{"compound": "Lu-Ir-Ga compound Lu2Ir2Ga", "space_group": "Immm, orthorhombic", "method": "r2SCAN", "cell volume V [Å³]": 191.4, "number of formula units Z": 2}